- CaAu2Sn [P63/mmc]: r2SCAN meta-GGA bare conduction-electron plasma energy Ep 5.23 eV, lowest principal unscreened plasma frequency 4.20 eV, position of the lowest plasmon resonance 11.60 eV, plasmonic figure of merit −ε′/ε″ at 633 nm 1.1, solar absorptance of an opaque sample 31 %, visible light transmission (VLT) through a 10 nm film 43 %